Compound, Symmetry, Functional, Result
SnZn3Se3Te, P3m1, PET-OMat-S (machine-learned potential), unit cell volume (8 atoms) 222.4 Å³
Lu3ScB8, P6/mmm, r2SCAN+SOC, unit cell volume 129.9 Å³; number of formula units Z 1
Mg15ZnSn16O48, R3, r2SCANh, "unit cell volume (hexagonal axes, 240 atoms) 2686 Å³"
Pr3Co13B2, P6/mmm, DFT-r2SCAN, unit cell volume 241.6 Å³; number of atoms in the cell 18; volume per atom 13.42 Å³
RbGaO2, Fd-3m, DFT (LDA), unit cell volume (Z = 8) 570.6 Å³; volume per atom 17.83 Å³
BaPtNiAs2, I-4m2, r2SCAN+rVV10, unit cell volume (10 atoms) 211.4 Å³
Na5Li4Ta3S12, P2/c, DFT-r2SCAN, unit cell volume (Z = 2) 918.2 Å³
ScRhSi, Pnma, DFT-r2SCAN, unit cell volume 190.8 Å³; number of formula units Z 4